DFT results

Q: What does r2SCAN+rVV10 give for the tantalum ruthenium arsenide TaRuAs (#216)?
A: The volume is 17.4 Å³ per atom.